First-principles data

Within DFT (r2SCAN), tetragonal Ti₄RhIr₃ [#139] is found to have a formation energy per atom of -0.91 eV per atom.